Q: What does r2SCAN meta-GGA give for In3AlSbPAs2 in #8?
A: The unit cell volume is 444.6 Å³, the number of formula units Z is 2 and the volume per atom is 27.79 Å³.

Task: estimate the PBE+D3(BJ) result for ordered Mg0.25Zn0.75O in #215.
Answer: volume of the conventional unit cell (8 atoms) 96.37 Å³

Task: estimate the r2SCAN meta-GGA result for Rb6OTe2 in P-3m1.
Answer: cell volume 336.1 Å³, number of formula units Z 1 and volume per atom 37.35 Å³

Q: What does r2SCAN meta-GGA give for Pb3Zn4Te7 in #8?
A: The volume of the conventional unit cell (28 atoms) is 984.0 Å³ and the volume per atom is 35.14 Å³.